First-principles data

Calculations on NaSmTe2 [#166] with r2SCAN+rVV10 and r2SCAN yield a strongest infrared line of 128 cm-1, a strongest infrared line's intensity of 377 km/mol, a total infrared intensity of 838 km/mol and a highest polar longitudinal frequency of 184 cm-1.